With DFT-r2SCAN, we obtain for Pb$_{2}$WO$_{5}$ (lead tungsten oxide) (space group C2/m, No. 12) a volume of the unit cell (Z = 4) of 564.8 Å³.
Calculations on Cs$_{2}$AgCeCl$_{6}$ (cesium silver cerium chloride) (space group Fm$\bar{3}$m, No. 225) with r2SCAN+U yield a cell volume (40 atoms) of 1306 Å³.
With DFT-HSE06, we obtain for intermetallic RuIr$_{3}$ (space group I4/mmm, No. 139) a unit-cell volume of 110.2 Å³ and a number of formula units Z of 2.
With DFT-r2SCAN, we obtain for Zn2SeTe (space group P3m1) a unit cell volume of 102.6 Å³ and a number of formula units Z of 1.
Calculations on B$_{5}$N$_{4}$P (space group Imm2, No. 44) with DFT-r2SCAN yield a unit cell volume of 139.3 Å³, a number of formula units Z of 2 and a volume per atom of 6.963 Å³.
With DFT-PBEsol, we obtain for Rb$_{4}$Br$_{3}$F (space group Pm$\bar{3}$m, No. 221) a cell volume (Z = 1) of 295.8 Å³.
With DFT-r2SCAN, we obtain for Mn$_{2}$Co$_{2}$C (manganese cobalt carbide) (space group P4/mmm, No. 123) a volume of the conventional unit cell (Z = 1) of 56.25 Å³.
With DFT-r2SCAN, we obtain for CsCuSnS$_{3}$ (cesium copper tin sulfide) (space group P222$_{1}$, No. 17) a cell volume V of 305.4 Å³ and a number of atoms in the cell of 12.
With DFT-PBE, we obtain for Hf$_{2}$ZrC$_{3}$ (hafnium zirconium carbide) (space group P2$_{1}$/m, No. 11) a volume of the conventional unit cell of 153.3 Å³ and a number of atoms in the cell of 12.
Calculations on Na$_{4}$Ga$_{3}$Si$_{3}$O$_{12}$Br sodalite with DFT-r2SCAN yield a unit cell volume of 729.1 Å³ and a number of formula units Z of 2.
With DFT-PBEsol, we obtain for intermetallic Ba$_{2}$PdAg$_{3}$Ga$_{4}$ (space group P$\bar{4}$m2, No. 115) a volume of the conventional unit cell (Z = 1) of 221.4 Å³.
With DFT-r2SCAN, we obtain for Ti6C2O2N (space group C2/m) a cell volume V (Z = 2) of 233.6 Å³.
Calculations on Ga$_{2}$AlPN$_{2}$ (space group Imm2, No. 44) with DFT-PBEsol yield a unit-cell volume (12 atoms) of 165.0 Å³ and a volume per atom of 13.75 Å³.
With DFT-r2SCAN, we obtain for BaSrZrSnO$_{6}$ (space group I$\bar{4}$, No. 82) a volume of the conventional unit cell of 281.9 Å³, a number of atoms in the cell of 20 and a volume per atom of 14.09 Å³.
Calculations on Pt2AuGa (space group P4/nmm) with DFT-r2SCAN yield a unit cell volume of 123.8 Å³ and a number of atoms in the cell of 8.
With rev-vdW-DF2, we obtain for AlB$_{5}$As$_{6}$ (space group Amm2, No. 38) a unit cell volume (Z = 2) of 465.6 Å³.